Crystal, Space group, System, Theory, Remark, Result
tetragonal BiCu₂O₄, I4₁/a, -, r2SCAN meta-GGA, -, elastic constant (C16) 21.1 GPa
TiSiTe6, C2/m, -, r²SCAN+rVV10, -, energy above hull 28 meV/atom; cohesive energy 3.41 eV/atom; density 5.96 g/cm³; formation energy with spin-orbit coupling -0.308 eV/atom
NbCo2Ir, P4/mmm, -, r2SCAN meta-GGA, -, magnetisation 0.36 T; spin polarisation at Fermi level -63 %
2H-chromium diselenide, -, at 600 K, r²SCAN+rVV10, -, lattice thermal conductivity 13 W/(m K); isotopically pure lattice thermal conductivity 14 W/(m K); lattice thermal conductivity in 100 nm grains 8.1 W/(m K); lattice thermal diffusivity 6.7 mm²/s; isochoric heat capacity 2.01 MJ/(m³ K); heat capacity weighted anharmonic linewidth percent of frequency 1.7
orthorhombic FrSm₂CuS₄, Cmcm, -, r²SCAN+rVV10 shifted to the HSE06 gap, 4f levels left out, calculated onset above band gap 1.37 eV; onset of direct absorption at 10 per μm 3.40 eV; direct absorption at 589 nm 0.64 per μm; efficiency of an ideal solar cell 0.5 μm thick by direct absorption 11.5 %
hexagonal Y₂Ru₃Ir, P6₃/mmc, -, r2SCAN meta-GGA, -, elastic constant (C11) 281 GPa; elastic constant (C12) 177 GPa; elastic constant (C13) 126 GPa; elastic constant (C33) 279 GPa; elastic constant (C44) 53.1 GPa
Chevrel-phase Mo₃Te₄, -, -, r²SCAN+rVV10, -, formation energy -0.29 eV/atom
Ba2VN3, Cmce, -, HSE06 hybrid DFT, -, "least vertical distance from the electrons' band to the next, near its edge, in HSE06, up to 5 eV 0.10 eV; mean mass of the heavier carrier in HSE06 1.64 mₑ"
tetragonal Tb₂Pd₂In, P4/mbm, -, r2SCAN meta-GGA, -, resistivity at 300 K (a) 38 μΩ cm; resistivity at 300 K (c) 31 μΩ cm
Fm-3m Pb(100) on Pm-3m TiIr3(100), -, -, r²SCAN+rVV10, -, work of separation 2.93 J/m²; shortest distance across 2.76 Å; contact potential -1.36 eV
monoclinic TiTcO₄, P2₁/c, -, r²SCAN+U, not an altermagnet, spin polarisation of a current along its best direction 0.00 %; largest altermagnetic splitting 0.00 eV; mean altermagnetic splitting 0.000 eV
PbZn2HgSe2Te2, Cm, -, DFT-LDA, -, mean electron effective mass 0.39 m_e
cubic YZrRu₄, F4̄3m, -, r2SCAN meta-GGA, -, formation energy -0.32 eV/atom
orthorhombic NaUO₂Cl₂, Amm2, -, r²SCAN+U, -, formation energy -2.68 eV/atom
Sr2Ag2Zn3, C2/m, -, r2SCAN meta-GGA, -, interband ε2 (3 eV) 4.5; interband ε2 (5 eV) 3.0
UPtSn, F-43m, -, r²SCAN+rVV10, -, formation energy -0.72 eV/atom
monoclinic Na₈ZnMn₂O₃F₈, Cm, -, r²SCAN+U, -, largest atomic moment 4.24 μB; magnetisation 0.00 T; lead of parallel spins over the best other order -47 meV per magnetic atom
tetragonal RbCdSb, P4/nmm, -, r²SCAN+rVV10, -, volume 33.5 Å³/atom
ZrTe₂/single-layer PtSe₂, -, -, r²SCAN+rVV10 with HSE06 band edges, "this method failed a lab check: a barrier's change between two contacts, against spectra", electron barrier 0.904 eV; hole barrier 0.837 eV
monoclinic Ni₂Mn₃O₈, C2/m, neutral V_Ni defect, r²SCAN+U, -, change of the net moment by a vacancy 1.83 μB
orthorhombic SrMg₂WN₄, Pmn2₁, holes, HSE06 + SOC, -, highest power factor over relaxation time (300 K) 22 ×10¹⁰ W/(m K² s); highest power factor over relaxation time (600 K) 41 ×10¹⁰ W/(m K² s); highest power factor over relaxation time (900 K) 45 ×10¹⁰ W/(m K² s)
monoclinic TiPoO₄, Cc, -, r²SCANh, without LO-TO splitting, highest zone-center phonon frequency 742 cm-1
orthorhombic Cs₂CuCl₄ (cesium tetrachlorocuprate(II)), Pnma, -, revPBE, -, spin moment of Cu 0.52 μB
In3Sb2, P-3m1, -, r²SCAN+rVV10, -, nearest neighbours (In–Sb) 2.98 Å
tetragonal BeSnSb₂, I4̄2d, n-type carriers, r²SCAN + SOC, "The undoped crystal's own electrons and holes change the coefficient by 10 μV/K or more up to 10¹⁹ per cm³ at 300 K, up to 10¹⁹ at 600 K and up to 10²⁰ at 900 K, and the second set's often at heavier doping and lower temperature too. Those values, of which some even have their sign reversed, hang on the gap, and on giving electrons and holes the same relaxation time. r2SCAN usually makes a gap too narrow. HSE06 gives these bands a gap of 0.37 eV", Seebeck coefficient at 600 K (doping 1e+18 per cm³) -7 μV/K; Seebeck coefficient at 600 K (doping 1e+19 per cm³) -96 μV/K; Seebeck coefficient at 600 K (doping 1e+20 per cm³) -139 μV/K; Seebeck coefficient at 600 K (doping 1e+21 per cm³) -66 μV/K
hexagonal InGePS, P6₃mc, -, r²SCAN+rVV10, -, bulk modulus 34 GPa
cubic GaSb(110)/cubic PbSe(110) interface, -, -, r²SCAN+rVV10, -, work of separation 0.919 J/m²; shortest distance across 2.50 Å; interface dipole 0.501 eV
rhombohedral ZnGa₄As₄S, R3m, -, r2SCAN meta-GGA, -, largest Pockels coefficient 2.76 pm/V; largest n3r 90.1 pm/V; largest n3r over the permittivity along the field 7.09 pm/V
tetragonal ScCo₄Zn₈, I4/mmm, -, r2SCAN meta-GGA, -, colour CIELAB (L*) 77; colour CIELAB (a*) 4; colour CIELAB (b*) 0.00; colour CIELAB (C*) 4
monoclinic K₂Hg(NO₃)₂, C2/m, -, r2SCAN meta-GGA, -, energy above hull 62 meV/atom; cohesive energy 3.52 eV/atom; density 3.07 g/cm³; formation energy with spin-orbit coupling -0.892 eV/atom
orthorhombic Ba₃Al₂, Cmmm, -, r2SCAN meta-GGA, -, shear modulus 10.4 GPa; Young's modulus 26.1 GPa; Poisson ratio 0.26; density 3.55 g/cm³; hydrostatic bulk modulus 17.7 GPa; universal anisotropy index 1.4
tetragonal Ti₃Ga₂, P4/mbm, -, r2SCAN meta-GGA, -, net magnetic moment 0.00 μB/atom